Within r2SCAN fit to orders, monoclinic Ba3Cu2Mn4S8 (C2/m, no. 12) (transition: Néel) is found to have a Curie-Weiss temperature by the fit to orders of -677 K.